Simulation summary

triclinic Cd8Al8Sb7AsTe8 [P1]
functional: HSEsol
cell volume (32 atoms): 977.9 Å³
volume per atom: 30.56 Å³

trigonal GeTaCSn [P3m1]
functional: PBEsol
cell volume: 147.2 Å³
number of atoms in the cell: 8

Rb2PbZnF6 [Fm-3m]
functional: PBEsol
cell volume (Z = 4): 694.1 Å³

GeSi2N4 [R3m]
functional: LDA
cell volume (hexagonal axes, 42 atoms): 366.3 Å³

NaCl-type rubidium bromide
functional: PBEsol
cell volume: 321.4 Å³
number of formula units Z: 4

tetragonal Zn2SnSiAs4 [I-4]
functional: PET-MAD-S 1.6+D3(BJ) (machine-learned potential)
cell volume: 366.9 Å³
number of atoms in the cell: 16

monoclinic SrCaCd2P3 [Cm]
functional: PBEsol
cell volume: 634.6 Å³
number of atoms in the cell: 28
volume per atom: 22.66 Å³

rhombohedral In3Ga2AsSb4 [R3m]
functional: r2SCAN
cell volume (hexagonal axes): 939.5 Å³
number of formula units Z: 3
volume per atom: 31.32 Å³

rhombohedral CdNiGa4O8 [R3m]
functional: r2SCAN+U
cell volume (hexagonal axes, Z = 3): 454.4 Å³

trigonal BaCd2Sb2 [P-3m1]
functional: PBE
cell volume: 167.6 Å³
number of atoms in the cell: 5

monoclinic GeSi3 [Cm]
functional: Tersoff (force field)
cell volume (24 atoms): 495.4 Å³

ScAg3Zn2 [P63/mmc]
functional: r2SCAN
cell volume (Z = 2): 206.6 Å³

orthorhombic Al5Ge [Cmmm]
functional: r2SCAN
cell volume: 194.9 Å³
number of atoms in the cell: 12

monoclinic Li2VFeS4 [C2/m]
functional: PBEsol
cell volume: 227.9 Å³
number of atoms in the cell: 16

orthorhombic Mo3W5 [Pmm2]
functional: r2SCAN
cell volume: 128.4 Å³
number of formula units Z: 1

triclinic C28H18P6 [P-1]
functional: HSE06+D3
cell volume: 651.9 Å³
number of formula units Z: 1